ZrTi3S4Se4 in Cm was studied in r2SCAN+D3(BJ) (remark: doubtful: the cell and its end members may not have kept one structure), where its enthalpy of mixing ΔH_mix from the P63mc end members ZrSSe and TiSSe equals 19.34 meV/atom.